Calculated properties

compound	symmetry	method	result
Pt2BiTe	P-6m2	DFT-r2SCAN	ε_2^inter(3 eV) 8.8; ε_2^inter(5 eV) 8.2
Ca2PI	R-3m	r2SCAN+rVV10 and r2SCAN	α_e 1.42; electron polaron binding energy 44 meV; polaron-renormalized electron effective mass 0.61 m_0; α_h 2.26; polaron binding energy E_p (holes) 71 meV; polaron mass for holes 2.5 m_0